Compound & Symmetry & Method & Remark & Result \\
\hline
Pb$_3$SnSe$_4$ & Pm$\bar{3}$m & PET-OMAD-S (machine-learned potential) & - & unit cell volume 223.6 Å³; number of atoms in the cell 8 \\
HfSnO4 & P-421m & HSE & - & unit cell volume 148.0 Å³; number of formula units Z 2; volume per atom 12.33 Å³ \\
BaS2 & C2/c & WC & - & volume of the unit cell 343.5 Å³; number of formula units Z 4 \\
Y$_3$Ca$_2$Ge$_3$ & P6$_3$/mcm & r²SCAN & - & unit cell volume (16 atoms) 413.6 Å³ \\
Al$_2$RuSc$_3$ & P4/mmm & GGA-PBEsol & - & volume of the unit cell 107.1 Å³; number of atoms in the cell 6 \\
VLi$_3$Se$_4$ & P$\bar{4}$3m & GGA-PBEsol & - & conventional cell volume 227.7 Å³; number of atoms in the cell 8; volume per atom 28.46 Å³ \\
Cr$_2$PdTe$_4$ & Fd$\bar{3}$m & r²SCAN & - & conventional cell volume 1440 Å³; number of formula units Z 8 \\
AuScGe & P6$_3$mc & GGA-PBEsol & - & unit cell volume 109.5 Å³; number of formula units Z 2; volume per atom 18.26 Å³ \\
fluorite CaF$_2$ & - & GGA-PBE & - & unit cell volume (Z = 4) 166.8 Å³ \\
Cu$_2$Mo & P4/mmm & MACE-MPA-0 (machine-learned potential) & - & unit cell volume 54.75 Å³; number of atoms in the cell 3 \\
Al$_4$NiSi & P4/mmm & HSE & - & cell volume V 97.58 Å³; number of atoms in the cell 6 \\
CaBa & P4/mmm & r²SCAN & - & unit cell volume 108.5 Å³; number of formula units Z 1; volume per atom 54.24 Å³ \\
Pt$_3$SrSi & C2/m & r²SCAN & - & cell volume V (20 atoms) 368.8 Å³; volume per atom 18.44 Å³ \\
TaSi$_4$C$_5$ & Cm & GGA-PBEsol & - & unit cell volume (20 atoms) 218.8 Å³ \\
Zn$_4$Cd$_3$MgSe$_8$ & P3m1 & GGA-PBE & - & volume of the conventional unit cell 420.5 Å³; number of formula units Z 1 \\
Sc$_4$GaN$_5$ & I4/m & r²SCAN & - & unit cell volume 222.4 Å³; number of atoms in the cell 20 \\
ZrHf$_3$ & Pmm2 & MACE-MPA-0 (machine-learned potential) & - & volume of the unit cell (4 atoms) 90.75 Å³ \\
Sn$_4$FeCd$_5$Mg$_2$O$_{16}$ & P1 & r²SCAN+U & - & conventional cell volume 366.2 Å³; number of formula units Z 1; volume per atom 13.08 Å³ \\
Co$_2$CsP$_2$ & I4/mmm & HSE & - & unit cell volume 192.3 Å³; number of atoms in the cell 10; volume per atom 19.23 Å³ \\
InNa$_5$Se$_2$S$_2$ & P2$_1$ & GGA-PBEsol & - & unit cell volume 489.5 Å³; number of atoms in the cell 20 \\
Sn$_2$Te$_3$ & R$\bar{3}$m & LDA & - & unit cell volume (hexagonal axes, 15 atoms) 454.0 Å³ \\
GaIrTi & Pnma & GGA-PBE & - & unit-cell volume (Z = 4) 191.3 Å³; volume per atom 15.94 Å³ \\
Ge$_2$Mg$_2$SeTe$_3$ & P3m1 & r²SCAN+rVV10 & - & cell volume V 257.7 Å³; number of formula units Z 1; volume per atom 32.21 Å³ \\
GaInSe$_2$ & R3m & r²SCAN & - & unit cell volume (hexagonal axes) 338.2 Å³; number of formula units Z 3 \\
Sm2Ru2O7 & Fd-3m & r²SCAN & - & unit cell volume 1089 Å³; number of formula units Z 8 \\
Na$_2$RbTeF & P4/mmm & WC & - & cell volume (Z = 1) 127.8 Å³ \\
Cl6NiV & R-3 & r²SCAN+rVV10 & - & cell volume V (hexagonal axes, Z = 3) 479.0 Å³ \\
AlCo & Pmmn & HSE & doubtful: it relaxed to a cell whose proportions differ from the given one's by over 8% & cell volume V (4 atoms) 52.52 Å³; volume per atom 13.13 Å³ \\
Sn$_2$BaS$_3$ & P2$_1$/m & r²SCAN+rVV10 & - & volume of the conventional unit cell (Z = 6) 969.1 Å³; volume per atom 26.92 Å³ \\
MoSr$_3$O$_6$ & C2/m & r²SCAN & - & unit cell volume (Z = 2) 297.6 Å³; volume per atom 14.88 Å³ \\
PbAs$_2$O$_6$ & P$\bar{3}$1m & HSE & - & cell volume (Z = 1) 114.2 Å³ \\
Al3InAsSb3 & R3m & GGA-PBEsol & - & conventional cell volume (hexagonal axes) 692.2 Å³; number of formula units Z 3; volume per atom 28.84 Å³ \\